cubic Rb6VCl8 in Fm-3m, #225; HSE06; maximum absolute local magnetic moment on V (atomic-sphere integration): 2.56 μ_B
monoclinic Mn4SiO4(TeO3)Br2 in P2_1/m, #11; HSE06; maximum absolute local magnetic moment on Mn (atomic-sphere integration): 4.25 μ_B
CuMg30VO32 in Pmmm; HSE06; maximum absolute local magnetic moment on V (atomic-sphere integration): 1.51 μ_B
orthorhombic LaMgTe2 in Amm2, #38; HSE06; maximum absolute local magnetic moment on La (atomic-sphere integration): 0.10 μ_B
Ra2YCu2CoO7 in Pmmm; HSE06; maximum absolute local magnetic moment on Co (atomic-sphere integration): 1.69 μ_B; maximum absolute local magnetic moment on Cu (atomic-sphere integration): 0.67 μ_B
orthorhombic Mg14FeAlO16 in Pmmm, #47; HSE06; maximum absolute local magnetic moment on Fe (atomic-sphere integration): 2.62 μ_B
monoclinic KNa2PbF8 in P2/m, #10; HSE06; maximum absolute local magnetic moment on F (atomic-sphere integration): 0.48 μ_B
trigonal PbAlOsO6 in P312, #149; HSE06; maximum absolute local magnetic moment on Os (atomic-sphere integration): 0.48 μ_B
monoclinic Sc2V2O7 in C2/m, #12; HSE06; maximum absolute local magnetic moment on V (atomic-sphere integration): 0.81 μ_B; maximum absolute local magnetic moment on O (atomic-sphere integration): 0.26 μ_B
tetragonal UGeO4 in I4_1/amd, #141; HSE06; maximum absolute local magnetic moment on U (atomic-sphere integration): 1.70 μ_B
monoclinic AgFe2Br8 in C2/m, #12; HSE06; maximum absolute local magnetic moment on Fe (atomic-sphere integration): 3.87 μ_B; maximum absolute local magnetic moment on Ag (atomic-sphere integration): 0.27 μ_B; maximum absolute local magnetic moment on Br (atomic-sphere integration): 0.16 μ_B
triclinic In2Ti3S6 in P-1, #2; HSE06; maximum absolute local magnetic moment on Ti (atomic-sphere integration): 0.63 μ_B